First-principles data

WBeB (P-6m2) was studied in GGA-PBEsol, where its unit cell volume (3 atoms) equals 27.48 Å³.

Within r²SCAN+rVV10, RbSb (P212121) is found to have a conventional cell volume (16 atoms) of 669.6 Å³.

Within r²SCAN+rVV10, Rb2CuVS4 (Fddd) is found to have a unit cell volume (64 atoms) of 1658 Å³.

Cd4OSe3 (P-43m) was studied in HSE, where its cell volume V (8 atoms) equals 201.6 Å³.